{"compound": "1T-hafnium(IV) telluride", "system": "Hf 4f core level, reference: hafnium, in space group 194", "method": "r²SCAN", "electron binding energy with the Fermi level taken as zero [eV]": 15.63, "chemical shift of the core level [eV]": 1.43, "initial-state CLS [eV]": 1.39, "screening contribution to the core-level shift [eV]": 0.04}
{"compound": "Y3NiAl3Si2", "space_group": "P-62m", "method": "r²SCAN", "principal EFG component V_zz at the Y site [×10²¹ V/m²]": -1.71, "asymmetry parameter η of the Y EFG tensor": 0.45, "principal EFG component V_zz at the Ni site [×10²¹ V/m²]": 2.41, "asymmetry parameter η of the Ni EFG tensor": 0.00, "magnitude of the Ni quadrupole coupling constant [MHz]": 9.44, "position of the highest-frequency peak in the nickel NQR spectrum [MHz]": 4.72}
{"compound": "Ti2SiC", "space_group": "P4/mmm", "system": "+1% uniaxial strain along [100], other dimensions held", "method": "LDA", "lowest zone-center optical phonon frequency (negative if imaginary) [1/cm]": 45.72}
{"compound": "In3Te2Se2", "space_group": "C2/m", "system": "(1 0 1) slab", "method": "r2SCAN+rVV10", "specific surface energy [J m-2]": 0.38}
{"compound": "MnGaGe", "space_group": "I4/mmm", "method": "r²SCAN", "interband contribution to ε_2 at 3 eV": 19, "interband contribution to ε_2 at 5 eV": 14}
{"compound": "cubic TiN (100) deposited on cubic RuGe (100)", "method": "r2SCAN+rVV10 with HSE06 band edges", "remark": "this method failed a lab check: a barrier's change between two metals on one substrate", "n-SBH [eV]": 0.355, "p-SBH [eV]": 0.195}
{"compound": "C11H6AgNO4", "space_group": "P-1", "method": "r2SCAN+rVV10", "density-of-states mass of conduction electrons [mₑ]": 9.9, "N_c at 300 K [cm^-3]": 7.8e+20, "energy difference between the first and second conduction bands [eV]": 0.00, "hole eff. mass [mₑ]": 14, "m_dh* [mₑ]": 13, "effective density of states in the valence band at 300 K [cm^-3]": 1.2e+21}
{"compound": "non-crystalline zirconium-aluminum-oxygen (18.2 at.% Zr, 18.2 at.% Al and 63.6 at.% O)", "system": "copper interstitial (Cu_i), averaged over sites", "method": "HSE06", "remark": "this method failed its lab check; a learned potential made the glass; the carrier often lies away from the defect", "(+/0) thermodynamic transition level above the valence band edge [eV]": 4.56, "(+/0) thermodynamic transition level below the conduction band edge [eV]": 0.71}
{"compound": "Ba2GaGeN", "space_group": "P21/m", "method": "r2SCAN+rVV10 shifted to the HSE06 gap", "long-wavelength refractive index": 3.61, "optical dielectric constant": 13.1, "589 nm refractive index": 3.36, "long-wavelength birefringence": 1.211, "birefringence at a wavelength of 589 nm": 0.986, "lowest photon energy with direct absorption coefficient α_dir ≥ 1 μm⁻¹ [eV]": 0.83}
{"compound": "Cd2ZnTe2Se", "space_group": "Cmc21", "system": "electrons as charge carriers", "method": "r2SCAN+SOC", "S (300 K, doping 1e+18 cm⁻³) [uV/K]": -209, "S (300 K, doping 1e+19 cm⁻³) [uV/K]": -69}
{"compound": "Hf6CuSb2", "space_group": "P-62m", "method": "r²SCAN", "density of states at the Fermi energy [per eV per atom]": 0.65}
{"compound": "Cu2PtO5", "space_group": "C2/c", "system": "(0 0 1) slab, terminated by a half-occupied layer of O over a half-occupied layer of Pt, a half-occupied layer of O and O", "method": "r²SCAN", "μ_loc (topmost O atoms) [μ_B]": 0.27}
{"compound": "Ti2CrRu", "space_group": "Fm-3m", "method": "TM", "density of states within about 0.2 eV of the Fermi energy [states/eV per atom]": 0.975, "avg. Fermi velocity v_F [10⁵ m/s]": 3.434, "spin polarisation in the vicinity of the Fermi level [%]": -71.99, "largest local spin magnetic moment μ_spin [μ_B]": 1.815}
{"compound": "ordered GaSe0.5S0.5", "space_group": "R3m", "method": "r2SCAN+D3(BJ)", "V/N [Å³ per atom]": 22.9}
{"compound": "SrSc2S4", "space_group": "Pnma", "system": "chlorine at the sulfur position (ClS), 4c site (0.38, 0.25, 0.53)", "method": "r2SCAN with HSE06 band edges", "(+/0) thermodynamic transition level above the valence band edge [eV]": 2.30, "(+/0) thermodynamic transition level below the conduction band edge [eV]": 0.03}
{"compound": "SrAgIrGe2", "space_group": "I-4m2", "method": "vdW-DF-cx", "density of states within about 0.2 eV of the Fermi energy [states/eV per atom]": 0.533}
{"compound": "LiBaPd", "space_group": "Pnma", "method": "r²SCAN", "density ρ [g/cm³]": 5.29, "E_hull (compound itself excluded from the hull) [meV per atom]": 3, "cohesive energy [eV atom⁻¹]": 2.97, "density of states at the Fermi energy [per eV per atom]": 0.31}
{"compound": "La3ScO6", "space_group": "R-3", "method": "r²SCAN", "La-projected ⟨ω_ph⟩ [1/cm]": 143, "Sc-projected ⟨ω_ph⟩ [1/cm]": 264, "O-projected ⟨ω_ph⟩ [1/cm]": 348}
{"compound": "C6H9NO4", "space_group": "P212121", "method": "r2SCAN+rVV10", "m_e* [mₑ]": 4.00}
{"compound": "V2Os3Si2", "space_group": "R3m", "method": "HSE06", "computed band gap [eV]": 0.68}
{"compound": "YAg2F5", "space_group": "Pnma", "method": "r²SCAN", "per-axis rms displacement of Ag atoms from equilibrium at 0 K [angstrom]": 0.048, "per-axis rms displacement of Y atoms from equilibrium at 0 K [angstrom]": 0.040, "per-axis rms displacement of F atoms from equilibrium at 0 K [angstrom]": 0.070}
{"compound": "Cs4BiCu6SbF22", "space_group": "Pm", "method": "r2SCAN+U", "bulk elastic modulus [GPa]": 31}
{"compound": "MgNiO3", "space_group": "R-3", "method": "r2SCAN+U", "Δa/a (%) per 1% ΔV/V": 0.29, "linear strain along c (%) per 1% increase in volume": 0.42}
{"compound": "Ba3AsN", "space_group": "P63/mmc", "method": "HSE06+SOC", "S_undoped(900 K) with DOS scattering [uV/K]": 318}